DFT-PBEsol gives SbBPAs in Pmm2 a cell volume of 82.93 Å³ and a number of atoms in the cell of 4.